Simulation summary

According to BLYP, Hg7S6Te (space group R-3m) has a density of states within about 0.4 eV of the Fermi level of 0.417 states/eV per atom.